When V<sub>5</sub>B<sub>2</sub>Si (space group I4/mcm) is calculated with PBEsol, the unit cell volume (32 atoms) is 351.0 Å³ and the volume per atom is 10.97 Å³.
We ran r²SCAN+rVV10 on MnNi<sub>6</sub>BeTe (space group Amm2) and found that its unit cell volume (Z = 4) is 456.1 Å³.